First-principles data

C22H28MnN6O10S2 (space group P-1, no. 2) / r²SCAN+rVV10 / electron density of states mass: 4.1 m_e / effective density of conduction states at 300 K: 2.1e+20 per cm³ / distance to the next conduction band of its spin: 0.26 eV / distance to the conduction bottom of the other spin: 0.00 eV / hole density of states mass: 11 m_e / effective density of valence states at 300 K: 9.6e+20 per cm³
FexTa1−xB (x = 0.733) (space group Cmcm, no. 63), randomly substituted solid solution / r2SCAN meta-GGA / mixing energy: 114.6 meV/atom / interaction parameter: 1.172 eV per shared site / net spin moment: 0.81 μB/atom / density: 9.04 g/cm³ / volume above Vegard's law: 4.0 %
MnPdPtO6 (space group P-31c), spins alternating (0001) planes / SCAN+rVV10 / volume: 11.0 Å³/atom
Sr2Ni3CuAs4 (space group P-4m2, no. 115) / r2SCAN meta-GGA / quadrupole coupling size (Cu): 3.31 MHz / highest NQR line (Cu): 1.65 MHz
Si3GeC4 (space group P-43m, no. 215) / RPA@r²SCAN / energy of mixing from SiC and GeC in the F-43m structure: 2.692 meV/atom
Li7IrO6 (space group R3, no. 146) / HSE06 hybrid DFT / calculated least direct gap: 1.65 eV
La2Cu3AuAs4 (space group C222, no. 21) / HSE06 hybrid DFT / density of states within about 0.4 eV of the Fermi level: 0.141 states/eV per atom
PdGeS (space group Pca21, no. 29) / r²SCAN shifted to the HSE06 gap / refractive index at 589 nm (along a): 4.65 / refractive index at 589 nm (along b): 5.40 / refractive index at 589 nm (along c): 4.63
C10H10N2O (space group P-1, no. 2) / r²SCAN+rVV10 / mean Bader charge (C): 0.19 e / mean Bader charge (H): 0.10 e / mean Bader charge (O): -1.24 e / mean Bader charge (N): -0.86 e
Ni3Se2 (10-11) (R32)/Al2O3 (100) (C2/m) junction / r²SCAN+rVV10 / shortest distance across: 3.06 Å / interface dipole: 0.04 eV
La3Cu2Al2 (space group Immm, no. 71) / r2SCAN meta-GGA / mean Bader charge (La): 1.14 e / mean Bader charge (Cu): -1.01 e / mean Bader charge (Al): -0.71 e
Cu2ZnSiSe2S2 (space group Fmm2, no. 42), at a temperature of 600 K / r2SCAN meta-GGA / frequency below which heat is carried in 100 nm grains (50%): 47 cm-1 / frequency below which heat is carried in 100 nm grains (90%): 87 cm-1
Cs2PbMnBr6 (space group P-3m1, no. 164) / r²SCAN+U+rVV10 / calculated band gap: 3.78 eV
K5Pb2S5 (space group C2/m, no. 12) / r²SCAN+rVV10 / interband ε2 (3 eV): 2.2 / interband ε2 (5 eV): 5.2
BaBi2B4O10 (space group P21/c, no. 14), vacant Ba site, Δμ at the growth limit of lowest defect ΔHf / r²SCAN with HSE06 band edges (remark: further charges may be stable) / formation energy with Fermi level in mid gap: 1.09 eV
CrNb2Se4 (space group C2/m, no. 12), (20-1) facet, outermost layer Se, subsurface Se and Nb / r2SCAN meta-GGA / work function: 4.73 eV
Ca2Co2Ge2C (space group C2/m, no. 12) / r2SCAN meta-GGA (remark: metallic, and in good metals electrons carry most of the heat) / bulk over shear modulus: 1.56 / longitudinal sound speed: 5.42 km/s / transverse sound speed: 3.19 km/s / mean sound speed: 3.53 km/s / Debye temperature: 413 K / minimum lattice thermal conductivity: 1.0 W/(m K)
SrScRuO6 (space group P312, no. 149) / r2SCAN meta-GGA / mean Bader basin volume (Sr): 17.7 Å³ / mean Bader basin volume (Sc): 8.3 Å³ / mean Bader basin volume (Ru): 8.9 Å³ / mean Bader basin volume (O): 15.4 Å³
Sr3Rh4Sb4 (space group Immm, no. 71) / r2SCAN meta-GGA / states at the Fermi level: 0.57 per eV per atom
Mo0.25W0.75S2 on PtSSe / HSE06 with r²SCAN's spin-orbit shift / calculated lower sheet's gap: 2.111 eV / calculated upper sheet's gap: 2.048 eV
Rh3Cu (space group I4/mmm, no. 139) / r2SCAN meta-GGA / formation energy: 0.03 eV/atom
LiFeO2 (space group I41/amd, no. 141), AFM ↑↓↑↓ / HSE06 hybrid DFT / net magnetic moment: 0.00 μB/atom
Ba3MgTe2O9 (space group P-3m1, no. 164) / r2SCAN meta-GGA / reflectance (450 nm): 10 % / reflectance (550 nm): 7 % / reflectance (633 nm): 11 % / reflectance (650 nm): 15 %
BaPdScTe3 (space group P21/m, no. 11) / r²SCAN+rVV10 / formation energy: -1.36 eV/atom